TlLuS2 in R-3m; HSE06+D3; total magnetization per formula unit 0.00 μ_B